The (211) surface of CaMg4Au2 (space group P42/mnm) was studied in DFT-r2SCAN, where its surface energy equals 0.83 J/m².